| crystal | space group | case | method | remark | result |
|---|---|---|---|---|---|
| CaY₂ZrO₆ | No. 146 | magnesium substitutional on yttrium, 3a (0, 0, 0.22) | r2SCAN with HSE06 band edges | - | no. of unpaired electrons for defect charge +2 1; no. of unpaired electrons for defect charge +1 0.00; no. of unpaired electrons for defect charge 0 1; no. of unpaired electrons for defect charge -1 0.00 |
| Hf₂ZrN₄ | No. 63 | T = 600 K | DFT-r2SCAN | - | ω at 50% κph accumulation (100 nm grains) 120 cm^-1; ω at 90% κph accumulation (100 nm grains) 285 cm^-1 |
| Li3TaO4 | Pm | - | PET-OMat-S (machine-learned potential) | - | energy relative to the Pmn21 ordering 181.9 meV/atom |
| AlTa₃(PO₄)₆ | No. 146 | - | DFT-r2SCAN | - | NLO coefficient d_powder 0.91 pm/V; maximum SHG coefficient d for parallel pump and harmonic polarizations 1.25 pm/V; Miller δ 0.115 pm/V |
| (110)-oriented Rb₄HfTe₄ surface | No. 121 | d_slab = 15.7 Å | DFT-HSE06 | - | calculated lowest direct band-gap energy E_dir 3.024 eV |
| MoSTe/Bi₂Te₃ heterobilayer | - | - | r2SCAN+rVV10 with HSE06 band edges | unreliable, as it has next to no gap; this method failed a lab check: barrier for holes | valence band step from the top layer to the bottom layer -0.781 eV |
| C16H18FNO2 | C2 | - | r2SCAN+rVV10 | - | electron DOS mass mde 11 m0; conduction band effective density of states Nc at room temperature 9.2e+20 cm⁻³; energy offset of the second conduction band from the first 0.00 eV; effective mass (holes) 14 m0; mh* (DOS) 8.1 m0; NV (300 K) 5.8e+20 cm⁻³ |
| Ca3SnTe4 | P4/mmm | - | HSE06+SOC | - | ni(600 K) 6.3e+15 cm⁻³; ni(900 K) 1.9e+17 cm⁻³ |
| Ni₄Rh₂Zn | No. 12 | - | DFT-r2SCAN | - | mean atoms-in-molecules (AIM) charge on Ni 0.08 e; mean atoms-in-molecules (AIM) charge on Rh -0.34 e; mean atoms-in-molecules (AIM) charge on Zn 0.38 e |
| NaBaP | No. 189 | - | r2SCAN+rVV10 | - | K/μ 1.50; compressional wave velocity 4.32 km/s; speed of sound (transverse waves) 2.56 km/s; mean acoustic wave velocity 2.84 km/s; Debye temp. 278 K; minimum lattice thermal conductivity 0.57 W m⁻¹ K⁻¹ |
| P4/mmm Sr₂Nb₅O₉(001)/Pnma PbCl₂(100) stack | - | - | r2SCAN+rVV10 | this method failed a lab check: work of separation | interface separation energy 1.07 J/m^2 |
| CaAu₂Sn₃ | No. 12 | - | DFT-r2SCAN | - | modulus of rigidity 18.7 GPa; E-modulus 50.9 GPa; Poisson ratio (ν) 0.36; theoretical density 8.95 g/cm^3; bulk modulus 59.5 GPa; elastic anisotropy (universal index) 0.64 |
| RbPbYCl₆ | No. 163 | - | r2SCAN+rVV10 | - | ⟨V_Bader⟩(Rb) 29.0 Å³; ⟨V_Bader⟩(Pb) 24.5 Å³; ⟨V_Bader⟩(Y) 14.0 Å³; ⟨V_Bader⟩(Cl) 36.8 Å³ |
| Tb₂SiO₄Se | No. 57 | T = 600 K | DFT-r2SCAN | - | Λ_median of heat-carrying phonons 6.2 nm; κ-weighted median phonon speed 2.2 km/s; median phonon scattering time for heat-carrying modes 3.5 ps |
| Pt₅Ga | No. 65 | - | PET-OMAD-S (machine-learned potential) | without LO-TO splitting | ω_max(Γ) 192 cm^-1 |
| ordered WSe₀.₅S₁.₅ | No. 6 | - | r2SCAN+rVV10 | - | bulk modulus B 57 GPa |
| MgFeSn₂O₆ | No. 1 | - | r2SCAN+U | - | energy above the convex hull 19 meV/atom; theoretical density 5.97 g/cm^3; DFT+SOC formation energy -2.059 eV/atom |
| Ta₄CrFe₃ | No. 123 | - | DFT-r2SCAN | - | Fermi-level DOS including spin-orbit effects 0.61 per eV per atom; binding energy per atom relative to free atoms (SOC included) 5.95 eV/atom |
| NbMo₂CN₂ | No. 38 | - | DFT-PBEsol | without LO-TO splitting | ω_max(Γ) 654 cm^-1 |
| ScHf₅N₆ | No. 12 | - | DFT (LDA) | - | heat of formation -2.18 eV/atom |
| Al₂S₃ | No. 12 | neutral aluminum antisite on the sulfur site (site 3 of 3), aluminum-rich, 60 atoms/cell | r2SCAN+rVV10 | - | defect formation enthalpy ΔHf 2.41 eV |
| Sr₂MgTaO₆ | No. 225 | - | DFT-r2SCAN | - | unscreened Drude plasma energy 2.01 eV; lowest volume plasmon energy Ep 1.30 eV; transparency bandwidth above the plasmon resonance 4.04 eV; solar absorptivity of the opaque material 79 %; daylight transmittance of a 10 nm film 98 %; absorptive part ε2 of the interband dielectric function averaged from 800 to 2500 nm 1.9 |
| Be₂PbS₃ | No. 164 | - | MACE-MPA-0 (machine-learned potential) | without LO-TO splitting | ω_max(Γ) 324 cm^-1 |
| Sc₁₂AgAl₃ | No. 123 | - | DFT-r2SCAN | - | T_MFA 349 K; Curie–Weiss temperature 337 K; spin wave (SW) bandwidth WSW 660 meV |
| Zr₂RuPdSb₂ | No. 122 | - | DFT-r2SCAN | - | vibrational contribution to the free energy at 50 K 30 meV/atom; vibrational contribution to the free energy at 100 K 26 meV/atom; vibrational contribution to the free energy at 200 K 8 meV/atom; vibrational contribution to the free energy at 298 K -21 meV/atom; vibrational contribution to the free energy at 600 K -154 meV/atom; vibrational contribution to the free energy at 1000 K -391 meV/atom |
| Sc₄HfAl₃ | No. 123 | - | DFT-r2SCAN | - | ħω_p 3.23 eV; RMS Fermi velocity 3.78 ×10⁵ m/s; λ × ρ0 19.4 ×10⁻¹⁶ Ω m²; minimum plasma frequency 1.73 eV; Drude plasma energy (maximum over directions) 3.76 eV; ρ0λ along the best axis 14.7 ×10⁻¹⁶ Ω m² |
| Ti5Co4Au | P4/mmm | - | DFT-r2SCAN | - | Js 0.37 T; spin polarization ratio at the Fermi level 51 % |
| Ba₄BiI₃ | No. 13 | - | r2SCAN+rVV10 | - | distance between the nearest barium and bismuth atoms 3.41 angstrom; distance between the nearest barium and iodine atoms 3.49 angstrom |
| MgIn₃Sn₂ | No. 65 | - | DFT-r2SCAN | - | resistivity–mean free path product along the worst axis 10.4 ×10⁻¹⁶ Ω m² |
| Zn₂GeTe₄ | No. 121 | T = 300 K | r2SCAN+rVV10 | - | a-axis phonon thermal conductivity κph 3.9 W m⁻¹ K⁻¹; lattice thermal conductivity along the b axis 3.9 W m⁻¹ K⁻¹; lattice part of the thermal conductivity along c 5.6 W m⁻¹ K⁻¹ |
| Hf₂ZnAl₃ | No. 194 | - | DFT-r2SCAN | metallic, and in good metals electrons carry most of the heat | K/μ 1.27; compressional wave velocity 5.60 km/s; speed of sound (transverse waves) 3.47 km/s; mean acoustic wave velocity 3.83 km/s; Debye temp. 445 K; minimum lattice thermal conductivity 1.1 W m⁻¹ K⁻¹ |
| NaPuH2Br8 | P-1 | - | r2SCAN+rVV10 | - | electron DOS mass mde 23 m0; conduction band effective density of states Nc at room temperature 2.7e+21 cm⁻³; energy of the next same-spin conduction band above the lowest conduction band 0.15 eV; effective mass (holes) 11 m0; mh* (DOS) 10 m0; NV (300 K) 8.4e+20 cm⁻³ |